Calculated properties

- 1T-vanadium(IV) selenide: rVV10 lowest optical phonon at the zone centre (negative if imaginary) 135.5 cm⁻¹
- ordered Na0.5Li0.5InSe2 (I-4), lattice fixed to that of NaLiGa2Se4: r²SCAN lowest optical phonon at the zone centre (negative if imaginary) 48.05 cm⁻¹, mean electronic relative permittivity 5.225, long-wavelength refractive index (mean over directions) 2.286, birefringence (extraordinary less ordinary index) -0.003
- Pd5SnSe2 (I4/mmm): rVV10 lowest optical phonon at the zone centre (negative if imaginary) 60.06 cm⁻¹
- TaW2B6 (R-3m), -1.5% uniaxial strain along [11-20]: PBEsol lowest optical phonon at the zone centre (negative if imaginary) 107.3 cm⁻¹
- CaGeZn3 (P4mm): PBEsol lowest optical phonon at the zone centre (negative if imaginary) 68.67 cm⁻¹, resistivity from phonons at 300 K (in the basal plane) 15.29 μΩ cm, resistivity from phonons at 300 K (along c) 14.62 μΩ cm, electron-phonon coupling constant λ 0.375, electrons' mean free path at 300 K 11.85 nm
- As2Se3 (diarsenic triselenide) (P-3m1), (0001)-plane biaxial strain: +0.8%: r²SCAN+D3(BJ) lowest optical phonon at the zone centre (negative if imaginary) 22.77 cm⁻¹
- Co2CuSn (Fm-3m): PBEsol lowest optical phonon at the zone centre (negative if imaginary) 192.8 cm⁻¹
- ordered Pt4PdZn0.5Hg0.5 (I4/mmm), lattice fixed to that of Pt8Ni2ZnHg: PBEsol lowest optical phonon at the zone centre (negative if imaginary) 55.76 cm⁻¹
- Hf3C2P (P-3m1): SevenNet-0 (machine-learned potential) lowest optical phonon at the zone centre (negative if imaginary) 88.55 cm⁻¹
- PbSnTeSe (P21/m): r²SCAN lowest optical phonon at the zone centre (negative if imaginary) -31.10 cm⁻¹
- MgS (magnesium monosulfide) (P42/mnm): HSE06 lowest optical phonon at the zone centre (negative if imaginary) 49.56 cm⁻¹
- Ag2RhSc (I4/mmm): PBEsol lowest optical phonon at the zone centre (negative if imaginary) 113.4 cm⁻¹, resistivity from phonons at 300 K (in the basal plane) 15.67 μΩ cm, resistivity from phonons at 300 K (along c) 9.651 μΩ cm, electron-phonon coupling constant λ 0.200, electrons' mean free path at 300 K 15.18 nm
- BiSTe (C2/m): PBEsol lowest optical phonon at the zone centre (negative if imaginary) 27.71 cm⁻¹
- ZrPt2SSe5 (P3m1), +2.25% uniaxial strain along [0001]: rVV10 lowest optical phonon at the zone centre (negative if imaginary) 22.15 cm⁻¹
- Pd2AuCu3 (P4/mmm): optPBE-vdW lowest optical phonon at the zone centre (negative if imaginary) 81.06 cm⁻¹
- CdPb3Se6Sn2 (Amm2): r²SCAN lowest optical phonon at the zone centre (negative if imaginary) -70.18 cm⁻¹
- GeS2 (germanium disulphide) (Fdd2), shear strain of +3% between the [001] and [010] directions: r²SCAN lowest optical phonon at the zone centre (negative if imaginary) 35.21 cm⁻¹, mean electronic relative permittivity 4.270, long-wavelength refractive index (mean over directions) 2.067 [measured: unstrained GeS2 (orthorhombic, Fdd2): refractive index 2.3 (single crystal, greatest principal value, yellow light)]
- GeTiZn2 (P4/mmm): PBEsol lowest optical phonon at the zone centre (negative if imaginary) 142.2 cm⁻¹, resistivity from phonons at 300 K (in the basal plane) 8.656 μΩ cm, resistivity from phonons at 300 K (along c) 11.62 μΩ cm, electron-phonon coupling constant λ 0.208, electrons' mean free path at 300 K 14.73 nm
- Ga2Mg2S3Te2 (P-3m1): rev-vdW-DF2 lowest optical phonon at the zone centre (negative if imaginary) 30.18 cm⁻¹
- InGa4PAs4 (R3m): PET-OMat-S+D3(BJ) (machine-learned potential) lowest optical phonon at the zone centre (negative if imaginary) 33.66 cm⁻¹
- EuIn2Mg6 (P4/mmm): PET-OMat-S (machine-learned potential) lowest optical phonon at the zone centre (negative if imaginary) 54.66 cm⁻¹
- Pd3Zn (Pm-3m): WC lowest optical phonon at the zone centre (negative if imaginary) 137.8 cm⁻¹
- ordered SrRu2GeAs0.5P0.5 (Amm2): r²SCAN lowest optical phonon at the zone centre (negative if imaginary) 107.6 cm⁻¹
- Cu4Sn (I4/m): PBEsol lowest optical phonon at the zone centre (negative if imaginary) 104.5 cm⁻¹